Simulation summary

DFT-r2SCAN predicts that LaIrIn2 (Cmcm) has an average La Bader charge of 1.44 e, an average Ir Bader charge of -1.58 e and an average In Bader charge of 0.07 e.
DFT-r2SCAN predicts that Y2OSeF2 (P63/m) has an average Y Bader charge of 2.22 e, an average O Bader charge of -1.42 e, an average Se Bader charge of -1.36 e and an average F Bader charge of -0.83 e.
DFT-r2SCAN predicts that Pt3Ga2 (P63/mmc) has an average Pt Bader charge of -0.59 e and an average Ga Bader charge of 0.88 e.
DFT-r2SCAN gives HfZrPdCu (Amm2) an average Hf Bader charge of 1.51 e, an average Zr Bader charge of 1.47 e, an average Pd Bader charge of -1.73 e and an average Cu Bader charge of -1.25 e.